Computed values

crystal  space group  system  functional  remark  result
interface of PbHfO3 with Sr0.5Ca0.5HfO3 on a (001) PbHfO3 substrate  -  -  a dielectric-dependent hybrid with spin–orbit coupling  this method failed a lab check: barrier for electrons  conduction-band edge of the second layer above that of the first layer 1.775 eV
TaV2W3  Amm2  -  DFT-PBEsol  -  lowest optical phonon frequency at Γ (imaginary shown as negative) 138.0 cm⁻¹; EPC constant λ 0.364; mean free path l_e of conduction electrons at 300 K 9.338 nm
rhombohedral GaTe  R3m, no. 160  -  HSE06 with spin–orbit coupling  -  intrinsic σ/τ along the a axis at 600 K 0.00078 ×10¹⁸ per Ω m s; intrinsic σ/τ along the a axis at 900 K 0.024 ×10¹⁸ per Ω m s; intrinsic c-axis conductivity per unit relaxation time (σ_c/τ) at T = 600 K 0.0015 ×10¹⁸ per Ω m s; intrinsic c-axis conductivity per unit relaxation time (σ_c/τ) at T = 900 K 0.042 ×10¹⁸ per Ω m s
cubic Mg3HgS4  P-43m, no. 215  n-type conduction  r²SCAN with spin–orbit coupling  -  Seebeck coefficient (1e+18 cm⁻³ doping, 600 K) -401 μV/K; Seebeck coefficient (1e+19 cm⁻³ doping, 600 K) -211 μV/K; Seebeck coefficient (1e+20 cm⁻³ doping, 600 K) -72 μV/K
rhombohedral ScInSe2  R3m, no. 160  Sn_{In}, under the most favorable growth conditions for the defect  r²SCAN+rVV10 with HSE06 band edges  -  formation energy (charge +1, Fermi level at VBM) 1.00 eV; formation energy (charge 0, Fermi level at VBM) 0.83 eV; formation energy (charge -1, Fermi level at VBM) 0.83 eV
monoclinic VNi5  C2/m, no. 12  under uniaxial strain of +0.5% in the [001] direction  PET-OMat-S (machine-learned potential)  -  lowest optical phonon frequency at Γ (imaginary shown as negative) 172.6 cm⁻¹
monoclinic K2AcPuO6  P21/c, no. 14  -  DFT-HSE06  -  calculated E_g 3.22 eV
W3Te2S4  P3m1  -  r²SCAN+rVV10  -  hull distance 99 meV/atom; E_coh 5.27 eV atom⁻¹; density ρ 8.23 g cm⁻³; ΔH_f (incl. SOC) -0.524 eV atom⁻¹